## Hf4SSe7 (P3m1)
rev-vdW-DF2 results
unit cell volume: 293.7 Å³
number of formula units Z: 1

## Sr3Cd2P2Se2 (R-3m)
DFT-r2SCAN results
cell volume V (hexagonal axes): 728.7 Å³
number of formula units Z: 3
volume per atom: 26.99 Å³

## TaSb2N3 (P4/mmm)
DFT-r2SCAN results
volume of the conventional unit cell (6 atoms): 85.94 Å³

## LaSc2BiO6 (R32)
MACE-MPA-0 (machine-learned potential) results
unit cell volume (hexagonal axes, Z = 3): 407.3 Å³

## Ag2NpI6 (R3)
r2SCAN+rVV10 results
cell volume V (hexagonal axes): 973.1 Å³
number of atoms in the cell: 27

## Ca3Mg2Ni13 (R-3m)
DFT-r2SCAN results
volume of the unit cell (hexagonal axes): 743.0 Å³
number of atoms in the cell: 54

## Sr4PtPd (C2/m)
DFT-HSE06 results
unit cell volume: 481.0 Å³
number of formula units Z: 2

## SrCd2Sb2 (P-3m1)
DFT-PBE results
unit cell volume (5 atoms): 156.6 Å³
volume per atom: 31.31 Å³

## Ca4ZnO5 (I4)
DFT-HSE06 results
volume of the unit cell (Z = 2): 261.3 Å³

## chalcopyrite CuAlTe2
PET-OMAD-S (machine-learned potential) results
unit cell volume (Z = 4): 431.7 Å³

## orthorhombic LaTaO4
DFT-PBE results
cell volume: 337.1 Å³
number of atoms in the cell: 24
volume per atom: 14.05 Å³

## Pt7ZnCu (P312)
DFT-PBEsol results
unit cell volume (9 atoms): 130.2 Å³
volume per atom: 14.47 Å³

## CuZn3 (P63/mmc)
DFT-r2SCAN results
conventional cell volume (8 atoms): 105.0 Å³

## Ta7HgTeSe (P4/nmm)
r2SCAN+rVV10 results
unit cell volume: 408.8 Å³
number of atoms in the cell: 20

## CoPdAs6 (C2/m)
DFT-PBEsol results
unit cell volume: 589.7 Å³
number of atoms in the cell: 32

## A15 Ta3Au
HSE12s results
conventional cell volume (Z = 2): 141.7 Å³

## CdSnSTe (P21/m)
PET-OMat-S (machine-learned potential) results
unit cell volume (Z = 2): 216.6 Å³

## VMoReN3 (R-3m)
DFT-r2SCAN results
unit cell volume (hexagonal axes): 349.9 Å³
number of formula units Z: 6

## orthorhombic GeS
r2SCAN0 results
cell volume: 177.4 Å³
number of atoms in the cell: 8

## PbMn15S16 (R-3m)
DFT-HSE06 results
cell volume V (hexagonal axes): 1747 Å³
number of atoms in the cell: 96
volume per atom: 18.20 Å³

## Ga4AlP3As2 (R3m)
DFT-r2SCAN results
volume of the conventional unit cell (hexagonal axes, 30 atoms): 638.4 Å³

## ordered Ga0.2Al0.8 (I4/mmm)
DFT-r2SCAN results
conventional cell volume: 161.5 Å³
number of atoms in the cell: 10

## Ca2STe (R3m)
DFT-r2SCAN results
volume of the unit cell (hexagonal axes): 335.1 Å³
number of formula units Z: 3

## Sc2AuZnGe2 (Pmm2)
MACE-MPA-0 (machine-learned potential) results
cell volume V: 110.3 Å³
number of atoms in the cell: 6
volume per atom: 18.39 Å³